Simulation summary

1. Li4NCl (space group R-3m), +1.5% biaxial strain in the (10-10) plane: GGA-PBEsol perpendicular strain ε$_⊥$ along the (10-10) normal -0.595 %